compound	space group	functional	hole effective density of states (Nv) at 300 K [cm⁻³]	VB1–VB2 splitting in the spin channel of the VBM [eV]	depth of the opposite-spin valence-band top below the VBM [eV]
C18H26CuN4O8S2	P-1, triclinic	r²SCAN+rVV10	1.1e+20	0.60	0.24